DFT results

With r2SCAN meta-GGA, we obtain for BaRhPt [Imma, orthorhombic] a theoretical band gap Eg of 0.00 eV. Calculations on In₄BAs₃Sb₂ [R3m, rhombohedral] with HSE06 hybrid DFT yield a theoretical band gap Eg of 0.00 eV. Calculations on Pd₂Ni₂GeSi [P4mm, tetragonal] with rev-vdW-DF2 yield a theoretical band gap Eg of 0.00 eV. Calculations on AuHfN [I4/mmm, tetragonal] with HSE06 hybrid DFT yield a theoretical band gap Eg of 0.00 eV.